DFT results

Task: estimate the PBE result for beta-tin silicon.
Answer: unit cell volume (4 atoms) 61.72 Å³

Task: estimate the r2SCAN result for Tm3ScNi8Sn4 (Pm-3m).
Answer: unit cell volume 253.3 Å³, number of atoms in the cell 16 and volume per atom 15.83 Å³

Task: estimate the PBE result for Ba2ZrTiO6 (P4/mmm).
Answer: unit cell volume 141.4 Å³, number of atoms in the cell 10 and volume per atom 14.14 Å³

Task: estimate the EAM (force field) result for Ti8Co3Cu (C222) (remark: doubtful: it relaxed to a cell whose proportions differ from the given one's by over 8%).
Answer: unit cell volume 374.1 Å³ and number of atoms in the cell 24

Task: estimate the r2SCAN result for La4LuSc3O12 (P-1).
Answer: unit cell volume (20 atoms) 274.3 Å³ and volume per atom 13.72 Å³

Task: estimate the PET-OMAD-S (machine-learned potential) result for HfTiSi2 (P21/m).
Answer: unit cell volume 125.4 Å³ and number of formula units Z 2

Q: What does r2SCAN give for Sr3Hf2O7 (Cmcm)?
A: The unit cell volume (Z = 4) is 699.8 Å³.

Task: estimate the r2SCAN result for Li3LuAs2 (P-3m1).
Answer: unit cell volume 100.7 Å³ and number of formula units Z 1

Q: What does r2SCAN give for SbVO4 (C2)?
A: The unit cell volume is 199.4 Å³ and the number of formula units Z is 2.

Task: estimate the PET-OMat-S+D3(BJ) (machine-learned potential) result for Ba2Zn2Se3S (P1).
Answer: unit cell volume 544.7 Å³ and number of formula units Z 2

Task: estimate the r2SCAN+rVV10 result for Sr5Se4Te (I4/m).
Answer: unit cell volume 634.7 Å³ and number of formula units Z 2

Q: What does MACE-MPA-0 (machine-learned potential) give for Mg5Pd (P4/mmm)?
A: The unit cell volume (Z = 1) is 123.2 Å³.

Q: What does PBEsol give for ordered Sn0.25Ge0.75Te (C2/m)?
A: The unit cell volume is 430.3 Å³, the number of atoms in the cell is 16 and the volume per atom is 26.89 Å³.

Q: What does PBE give for PtRuNi2Si4 (Pm)?
A: The unit cell volume is 107.5 Å³ and the number of atoms in the cell is 8.

Task: estimate the PBE+U result for Ba3Ru2CrO9 (P63/mmc).
Answer: unit cell volume 405.3 Å³, number of atoms in the cell 30 and volume per atom 13.51 Å³

Q: What does LDA give for Mg2InAl2 (P2/m)?
A: The unit cell volume (Z = 1) is 97.49 Å³.